Simulation summary

Q: What does r²SCAN give for HfAgAuIn in F-43m?
A: The mean Hf Bader volume is 14.5 Å3, the mean Ag Bader volume is 19.8 Å3, the mean Au Bader volume is 23.7 Å3 and the mean In Bader volume is 18.0 Å3.

Task: estimate the r²SCAN result for maleevite (BaSi2B2O8).
Answer: Fröhlich coupling constant α for electrons 2.57, stabilisation energy of the electron polaron 177 meV, electron polaron effective mass 0.89 mₑ, Fröhlich electron-phonon coupling parameter for holes 12.3 and mean LO phonon frequency ω_LO 66 meV